{"formula": "BiTlBrCl5", "sg": "C2/m, no. 12", "xc": "vdW-DF3-opt2", "unit cell volume [Å³]": 466.4, "number of atoms in the cell": 16}
{"formula": "GeSiO4", "sg": "Pmmm, no. 47", "xc": "SevenNet-0 (machine-learned potential)", "unit cell volume (12 atoms) [Å³]": 106.4}
{"formula": "Nb3S4", "sg": "P6_3/m, no. 176", "xc": "B3LYP", "unit-cell volume (14 atoms) [Å³]": 283.5}
{"formula": "Bi4SnS7", "sg": "P-3m1, no. 164", "xc": "rev-vdW-DF2", "unit cell volume [Å³]": 310.1, "number of atoms in the cell": 12, "volume per atom [Å³]": 25.84}
{"formula": "GaAlSb2", "sg": "P-4m2", "xc": "PET-MAD-S 1.6 (machine-learned potential)", "volume of the unit cell [Å³]": 117.0, "number of formula units Z": 1}
{"formula": "Ba2AlTaO6", "sg": "Fm-3m", "xc": "DFT (PBE)", "unit cell volume [Å³]": 522.2, "number of formula units Z": 4}
{"formula": "GaNi9Y2", "sg": "Cmmm, no. 65", "xc": "DFT (r2SCAN)", "cell volume [Å³]": 324.0, "number of formula units Z": 2}
{"formula": "potassium peroxide", "sg": "P-62m, no. 189", "xc": "DFT (r2SCAN)", "unit cell volume (12 atoms) [Å³]": 214.9}
{"formula": "ZnNi3", "sg": "Pm-3m, no. 221", "xc": "MACE-MPA-0 (machine-learned potential)", "unit cell volume [Å³]": 45.86, "number of atoms in the cell": 4}
{"formula": "InRh3Sc2", "sg": "P-3m1, no. 164", "xc": "DFT (PBEsol)", "volume of the conventional unit cell (6 atoms) [Å³]": 96.30, "volume per atom [Å³]": 16.05}
{"formula": "Fe3Ni2", "sg": "C2/m", "xc": "DFT (r2SCAN)", "unit cell volume (10 atoms) [Å³]": 113.3}
{"formula": "Ir8Sc7Cu15O30", "sg": "C2/m, no. 12", "xc": "hybrid DFT (HSE06)", "cell volume (120 atoms) [Å³]": 1474}